| Crystal | Space group | Case | Method | Remark | Result |
|---|---|---|---|---|---|
| HfMo2Si2Zr | Pmn21, #31 | - | vdW-DF-cx | - | D(E) averaged from about 0.4 eV below to about 0.4 eV above EF 0.471 states/eV per atom |
| TiNb5N6 | P-62m | - | DFT-HSE06 | - | D(E) averaged from about 0.4 eV below to about 0.4 eV above EF 0.233 states/eV per atom |
| V15W | Cmmm, #65 | neutral vacant vanadium site (site 4 of 7), 32-site supercell | r2SCAN+SOC | - | D(E) averaged from about 0.4 eV below to about 0.4 eV above EF 1.434 states/eV per atom |
| Ca3Cu3Ga6Sn2Si | C2 | at 3 GPa | DFT-PBEsol | - | D(E) averaged from about 0.4 eV below to about 0.4 eV above EF 0.230 states/eV per atom |
| AlCuIrPt | F-43m, #216 | Fe dopant on a Pt site, 1 of 8 replaced | r2SCAN+rVV10 | - | D(E) averaged from about 0.4 eV below to about 0.4 eV above EF 0.354 states/eV per atom; degree of spin polarisation around EF -19.15 %; net spin magnetic moment per cell 3.896 Bohr magnetons; largest on-site spin moment 3.182 Bohr magnetons |
| PbYZr | P4/nmm, #129 | - | HSE12s | - | D(E) averaged from about 0.4 eV below to about 0.4 eV above EF 0.588 states/eV per atom |
| Al5LaNi2 | Immm, #71 | - | DFT-r2SCAN | - | D(E) averaged from about 0.4 eV below to about 0.4 eV above EF 0.323 states/eV per atom |
| GeNi5Sn | P4/mmm, #123 | - | DFT-PBEsol | doubtful: the average over energy may be far from the value at the Fermi level itself, and can even change the other way | D(E) averaged from about 0.4 eV below to about 0.4 eV above EF 0.463 states/eV per atom |
| Sc4HfTiIn6 | I4/mmm | - | HISS | - | D(E) averaged from about 0.4 eV below to about 0.4 eV above EF 0.316 states/eV per atom; degree of spin polarisation around EF 25.04 %; largest on-site spin moment 0.591 Bohr magnetons |
| AlCo10Ti | Imm2, #44 | - | GAM | doubtful | D(E) averaged from about 0.4 eV below to about 0.4 eV above EF 1.187 states/eV per atom; degree of spin polarisation around EF -68.07 %; largest on-site spin moment 1.692 Bohr magnetons; alloy formation enthalpy from the P-62m parent compounds Co5Al and Co5Ti 8.726 meV per atom |
| BaNi4Si4Sr3 | I4mm, #107 | at p = 1 GPa | HSEsol+SOC | - | D(E) averaged from about 0.4 eV below to about 0.4 eV above EF 0.495 states/eV per atom |
| TiRe3S5Te3 | P3m1 | - | HSEsol+SOC | - | D(E) averaged from about 0.4 eV below to about 0.4 eV above EF 0.507 states/eV per atom |